Within DFT-r2SCAN, Ra₂ReF₈ in C2/m is found to have a formation energy relative to the convex hull of 53 meV per atom, an E_coh of 4.90 eV per atom, a crystallographic density D_x of 6.09 g/cm3 and a formation energy E_f calculated with spin–orbit coupling (SOC) of -3.305 eV per atom. silver hexafluorotantalate (AgTaF₆) in P4₂/mcm was studied in GW (G0W0@r2SCAN), where its calculated E_g equals 7.28 eV. Within DFT-r2SCAN, Mg₂Pt₃Cu₂ in Cmmm is found to have a Pt 5d orbital occupancy per atom of 9.3, a barycentre of the filled part of the Pt 5d band referenced to the Fermi energy of -3.15 eV, a Cu 3d orbital occupancy per atom of 9.8 and a barycentre of the filled part of the Cu 3d band referenced to the Fermi energy of -2.53 eV. Ruthenium-99 Mössbauer spectra of YHf₂Ru₃ in P4/mmm was studied in DFT-r2SCAN, where its average isomer shift relative to Ru metal equals -0.12 mm/s.